1. Sc5Ni4Au (space group P4/mmm, no. 123): r2SCAN meta-GGA distance to the convex hull 11 meV/atom, crystal binding energy relative to isolated atoms 4.75 eV atom⁻¹, electronic DOS g(EF) 0.73 per eV per atom, bare Sommerfeld coefficient 17.2 mJ/(mol K²), volumetric mass density 6.67 g/cm³, SOC-corrected formation energy -0.543 eV atom⁻¹
2. MgScPtRh (space group F-43m, no. 216): DFT (PBEsol) min. optical phonon freq. at Γ (imag. as negative) 134.8 cm-1, αV/3 (300 K) 10.88 ×10⁻⁶ K⁻¹, macroscopic Grüneisen parameter at 300 K 1.932, heat capacity at constant pressure (300 K) 95.20 J/(mol K), entropy at 298.15 K 127.60 J/(mol K)
3. Y2VO5 (space group C2/c, no. 15): r2SCAN+U S_vib(50 K) 10.4 J/(mol K), S_vib(100 K) 40.8 J/(mol K), S_vib(200 K) 108.0 J/(mol K), S_vib(298 K) 164.8 J/(mol K), S_vib(600 K) 285.6 J/(mol K), S_vib(1000 K) 383.2 J/(mol K)
4. Rh8Sn (space group I4/mmm), (001) surface, 5.8 Å film: PBEsol+DMFT Sommerfeld coefficient γ 52.722 mJ/(mol K²)